Calculated properties

| Formula | Space group | System | Functional | γ_surf [J/m^2] |
|---|---|---|---|---|
| lithium calcium iron fluoride LiCaFeF₆ | P3̄1c, trigonal | (21̄1̄4) facet | r2SCAN | 0.7 |